| formula | symmetry | theory | result |
|---|---|---|---|
| Sc₄RuCu₂In | R3̄m, no. 166 | r²SCAN | volume of the conventional unit cell (hexagonal axes, 24 atoms) 436.1 Å³ |
| Pt₄S₃Se₅ | P3m1, no. 156 | r2SCAN+D3(BJ) | volume of the conventional unit cell 240.4 Å³; number of formula units Z 1 |